{"compound": "ZrCuSiAs-type LaZnAsO", "space_group": "P4/nmm", "method": "LDA+U", "volume of the unit cell (8 atoms) [Å³]": 143.0}
{"compound": "SrAu3Ga2", "space_group": "P6/mmm", "method": "LDA", "volume of the conventional unit cell [Å³]": 119.2, "number of formula units Z": 1}
{"compound": "SnMo₂CGe₂", "space_group": "P3m1", "method": "PBE", "cell volume V (6 atoms) [Å³]": 97.65}
{"compound": "HfNiSi", "space_group": "F-43m", "method": "SevenNet-0 (machine-learned potential)", "unit-cell volume (12 atoms) [Å³]": 195.6}
{"compound": "SrLi₂GeS₂Se₂", "space_group": "C2", "method": "PBEsol", "volume of the conventional unit cell [Å³]": 351.0, "number of formula units Z": 2}
{"compound": "La4MgFe", "space_group": "Immm", "method": "r²SCAN", "volume of the unit cell [Å³]": 754.6, "number of formula units Z": 4}
{"compound": "intermetallic CoPtAl₂", "space_group": "P2₁", "method": "SevenNet-l3i5 (machine-learned potential)", "unit-cell volume (8 atoms) [Å³]": 107.2}
{"compound": "Li₃POSe₃", "space_group": "Cm", "method": "HSE06", "unit-cell volume [Å³]": 311.8, "number of formula units Z": 2}
{"compound": "sodium lithium niobium oxide (NaLiNb₂O₆)", "space_group": "R3", "method": "PBEsol", "conventional cell volume (hexagonal axes) [Å³]": 356.9, "number of formula units Z": 3}
{"compound": "copper indium diselenide", "space_group": "P-4m2", "method": "PET-OMAD-S+D3(BJ) (machine-learned potential)", "cell volume V (Z = 1) [Å³]": 93.20}
{"compound": "tantalum nitride", "space_group": "P6₃mc", "method": "optB86b-vdW", "cell volume [Å³]": 51.97, "number of formula units Z": 2}
{"compound": "B2 AlRu", "method": "PET-OMAD-S (machine-learned potential)", "unit cell volume (2 atoms) [Å³]": 26.31}
{"compound": "intermetallic CaTl₃", "space_group": "Pm-3m", "method": "PET-OMAD-S (machine-learned potential)", "unit cell volume (Z = 1) [Å³]": 107.9}
{"compound": "alpha-LiGaO2", "space_group": "R-3m", "method": "r²SCAN", "unit cell volume (hexagonal axes) [Å³]": 106.0, "number of formula units Z": 3}
{"compound": "Sn2PbSSeTe", "space_group": "I4mm", "method": "LDA", "unit cell volume (Z = 2) [Å³]": 322.9, "volume per atom [Å³]": 26.91}
{"compound": "dimanganese arsenide", "space_group": "P4/nmm", "method": "MS-B86bl", "cell volume (6 atoms) [Å³]": 81.25}
{"compound": "claudetite (arsenic trioxide)", "space_group": "P2₁/c", "method": "r²SCAN+rVV10", "cell volume (Z = 4) [Å³]": 306.4, "volume per atom [Å³]": 15.32}
{"compound": "GeSi2O6", "space_group": "C2", "method": "r²SCAN", "volume of the unit cell (18 atoms) [Å³]": 232.4, "volume per atom [Å³]": 12.91}
{"compound": "germanium dioxide", "space_group": "Pccn", "method": "rigid-ion Morse (force field)", "volume of the unit cell (Z = 8) [Å³]": 406.8}
{"compound": "yttrium indium phosphide (Y₂InP)", "space_group": "C2/m", "method": "r²SCAN", "conventional cell volume (Z = 2) [Å³]": 210.6}
{"compound": "Zn₂Cd₂SeS₃", "space_group": "P1", "method": "BLYP", "volume of the unit cell [Å³]": 200.2, "number of formula units Z": 1}
{"compound": "V₃MoO₄(AsO₄)₄", "space_group": "P2", "method": "r²SCAN+rVV10", "unit-cell volume (Z = 1) [Å³]": 323.7, "volume per atom [Å³]": 11.56}
{"compound": "nickel iron chromium oxide (Ni₂FeCr₃O₈)", "space_group": "R3m", "method": "r²SCAN+U", "unit cell volume (hexagonal axes, 42 atoms) [Å³]": 433.4}
{"compound": "gallium niobium carbide (GaNbC₂)", "space_group": "P6₃mc", "method": "PBE", "cell volume V [Å³]": 111.0, "number of formula units Z": 2}
{"compound": "LaYO₂Te", "space_group": "I4mm", "method": "r²SCAN", "volume of the unit cell (Z = 2) [Å³]": 208.1, "volume per atom [Å³]": 20.81}
{"compound": "intermetallic Fe₂Mn", "space_group": "I4/mmm", "method": "MEAM (force field)", "unit cell volume (6 atoms) [Å³]": 71.90}
{"compound": "manganese hafnium nitride (MnHfN₂)", "space_group": "P4/mmm", "method": "r²SCAN", "unit-cell volume [Å³]": 43.60, "number of formula units Z": 1}
{"compound": "titanium nickel silicide (TiNiSi₂)", "space_group": "Pmn2₁", "method": "PET-OMat-S (machine-learned potential)", "volume of the conventional unit cell (Z = 2) [Å³]": 104.5}
{"compound": "tantalum pentachloride", "space_group": "C2/m", "method": "r²SCAN+rVV10", "unit cell volume (72 atoms) [Å³]": 1878, "volume per atom [Å³]": 26.08}
{"compound": "C₈H₁₆N₂O₈S₂", "space_group": "P-1", "method": "rVV10", "volume of the conventional unit cell [Å³]": 324.5, "number of atoms in the cell": 36, "volume per atom [Å³]": 9.015}
{"compound": "Zn₂STe", "space_group": "P-4m2", "method": "SCAN", "unit-cell volume [Å³]": 93.90, "number of formula units Z": 1}
{"compound": "Sn₆Ge₇Pb₃", "space_group": "Pm", "method": "SevenNet-l3i5 (machine-learned potential)", "unit cell volume [Å³]": 505.0, "number of formula units Z": 1}